DFT results

We ran DFT (r2SCAN) on tetragonal CaCeF8K2 (I-4m2) and found that its V_zz(Ca) is -0.161 ×10²¹ V/m², its electric field gradient asymmetry η at the calcium nucleus is 0.00, its abs(C_Q) for Ca is 0.158 MHz, its maximum calcium nuclear quadrupole resonance (NQR) frequency is 0.034 MHz, its V_zz(Ce) is -1.00 ×10²¹ V/m² and its electric field gradient asymmetry η at the cerium nucleus is 0.00.
When orthorhombic AgCuGe2Te4 (Fmm2) is calculated with r²SCAN+rVV10, the V_zz(Ge) is 2.59 ×10²¹ V/m², the electric field gradient asymmetry η at the germanium nucleus is 0.01, the abs(C_Q) for Ge is 12.3 MHz and the maximum germanium nuclear quadrupole resonance (NQR) frequency is 2.05 MHz.
We ran DFT (r2SCAN) on cubic NiPt2Se4 (Fd-3m) and found that its V_zz(Ni) is 0.00 ×10²¹ V/m², its V_zz(Se) is -2.31 ×10²¹ V/m² and its electric field gradient asymmetry η at the selenium nucleus is 0.00.
When Cs2UF6 (P-3m1) is calculated with r²SCAN+U, the V_zz(Cs) is -3.79 ×10²¹ V/m², the electric field gradient asymmetry η at the cesium nucleus is 0.00, the abs(C_Q) for Cs is 0.314 MHz, the maximum cesium nuclear quadrupole resonance (NQR) frequency is 0.067 MHz, the V_zz(F) is 1.70 ×10²¹ V/m² and the electric field gradient asymmetry η at the fluorine nucleus is 0.05.
We ran r²SCAN+rVV10 on tetragonal AgBaCuSb2 (I-4m2) and found that its V_zz(Ba) is 0.76 ×10²¹ V/m², its electric field gradient asymmetry η at the barium nucleus is 0.00, its abs(C_Q) for Ba is 4.31 MHz, its maximum barium nuclear quadrupole resonance (NQR) frequency is 2.15 MHz, its V_zz(Cu) is -0.66 ×10²¹ V/m² and its electric field gradient asymmetry η at the copper nucleus is 0.00.
We ran r²SCAN+rVV10 on orthorhombic FrI5K4 (Immm) and found that its V_zz(Fr) is 11.5 ×10²¹ V/m² and its electric field gradient asymmetry η at the francium nucleus is 0.62.
When tetragonal ordered Ca3Ga0.5Al0.5 (I4/mmm) is calculated with DFT (r2SCAN), the V_zz(Ga) is -1.86 ×10²¹ V/m², the electric field gradient asymmetry η at the gallium nucleus is 0.00, the abs(C_Q) for Ga is 7.67 MHz, the maximum gallium nuclear quadrupole resonance (NQR) frequency is 3.84 MHz, the V_zz(Al) is -0.61 ×10²¹ V/m² and the electric field gradient asymmetry η at the aluminum nucleus is 0.00.
We ran DFT (r2SCAN) on monoclinic Au4Ba7Cu (Cm) and found that its V_zz(Cu) is -1.78 ×10²¹ V/m², its electric field gradient asymmetry η at the copper nucleus is 0.15, its abs(C_Q) for Cu is 9.49 MHz and its maximum copper nuclear quadrupole resonance (NQR) frequency is 4.76 MHz.
When Mn2RhS6 (C2/m) is calculated with r²SCAN+rVV10, the V_zz(Mn) is 0.42 ×10²¹ V/m², the electric field gradient asymmetry η at the manganese nucleus is 0.89, the abs(C_Q) for Mn is 3.31 MHz, the maximum manganese nuclear quadrupole resonance (NQR) frequency is 0.892 MHz, the V_zz(Rh) is 2.89 ×10²¹ V/m² and the electric field gradient asymmetry η at the rhodium nucleus is 0.43.
We ran DFT (r2SCAN) on LaNi2Sn (Pmma) and found that its V_zz(La) is -4.87 ×10²¹ V/m², its electric field gradient asymmetry η at the lanthanum nucleus is 0.17, its abs(C_Q) for La is 24.2 MHz, its maximum lanthanum nuclear quadrupole resonance (NQR) frequency is 5.18 MHz, its V_zz(Sn) is 2.77 ×10²¹ V/m² and its electric field gradient asymmetry η at the tin nucleus is 0.22.
We ran r²SCAN+rVV10 on orthorhombic Ag3BiTe4 (Pmn2_1) and found that its V_zz(Bi) is -1.50 ×10²¹ V/m², its electric field gradient asymmetry η at the bismuth nucleus is 0.90, its abs(C_Q) for Bi is 15.4 MHz and its maximum bismuth nuclear quadrupole resonance (NQR) frequency is 2.38 MHz.
When tetragonal In3TaZr4 (I4/mmm) is calculated with DFT (r2SCAN), the V_zz(Zr) is -5.83 ×10²¹ V/m², the electric field gradient asymmetry η at the zirconium nucleus is 0.26, the abs(C_Q) for Zr is 24.8 MHz, the maximum zirconium nuclear quadrupole resonance (NQR) frequency is 7.34 MHz, the V_zz(Ta) is 11.2 ×10²¹ V/m² and the electric field gradient asymmetry η at the tantalum nucleus is 0.00.